Task: estimate the DFT-r2SCAN result for Sr3Zr2O7 [I4/mmm, tetragonal].
Answer: cell volume V (Z = 2) 358.8 Å³ and volume per atom 14.95 Å³

Task: estimate the LAK result for AuAlTe2 [I-42d, tetragonal].
Answer: cell volume V 503.4 Å³ and number of atoms in the cell 16

Q: What does DFT-PBEsol give for GeSi3 [R3m, rhombohedral]?
A: The cell volume V (hexagonal axes, 12 atoms) is 249.2 Å³ and the volume per atom is 20.77 Å³.

Task: estimate the GAM result for Sc3IrRhGe [I4/mmm, tetragonal] (remark: doubtful: it relaxed to a cell whose proportions differ from the given one's by over 8%).
Answer: cell volume V (24 atoms) 424.9 Å³ and volume per atom 17.71 Å³